Simulation summary

Calculations on intermetallic TaCoRuGa (F4̄3m, no. 216) with r2SCAN with spin–orbit coupling yield a magnetic anisotropy constant K of -1.10 MJ/m³ and an E_MAE of -0.38 meV per magnetic atom.